crystal  symmetry  functional  Abbe number  spread in the absorption edge across light polarizations [eV]  ion-clamped dielectric constant within the independent-particle approximation (IPA)  theoretical maximum solar cell efficiency for a film 500 nm thick [%]  linear absorption coefficient at a wavelength of 589 nm [per μm]
triclinic Be4Si11H21  P-1, #2  r²SCAN with independent particles and HSE06's gap  11.0  1.67  4.07  2.1  0.00